First-principles data

PET-MAD-S 1.6 (machine-learned potential) predicts that LiCuInAlTe4 [I-4] (+1% uniaxial strain along [110]) has a cell volume per atom of 30.0 A^3/atom.
r2SCAN predicts that TiGe₂O₆ [Cmmm] has a cell volume per atom of 9.7 A^3/atom.
r2SCAN gives Cs₂PdClF₃ [Amm2] a cell volume per atom of 26.1 A^3/atom.
PBEsol gives Al₂NP [R3m] (8 GPa) a cell volume per atom of 14.0 A^3/atom.
r2SCAN+rVV10 predicts that SbTe [P-3m1] has a cell volume per atom of 32.4 A^3/atom.
PBEsol gives HfV₃ [P4/nmm] a cell volume per atom of 15.0 A^3/atom.
r2SCAN predicts that Ca2Ni2Rh [Immm] has a cell volume per atom of 18.3 A^3/atom.
PBEsol+D3(BJ) predicts that MgBe₅S₂Te₄ [P3m1] (uniaxial strain ε = +3% along [0001]) has a cell volume per atom of 20.6 A^3/atom.
r2SCAN+D3(BJ) predicts that Nb₂SiGeSe₂ [P-4m2] has a cell volume per atom of 18.6 A^3/atom.
r2SCAN predicts that chalcopyrite CuBSe₂ has a cell volume per atom of 16.9 A^3/atom.
PBEsol gives Cs2LuScTe4 [R-3m] (2 + 2 superlattice) a cell volume per atom of 35.5 A^3/atom.
r2SCAN predicts that AuGe₄ [Ccce] (under biaxial strain of +1.2% in the (010) plane) has a cell volume per atom of 19.3 A^3/atom.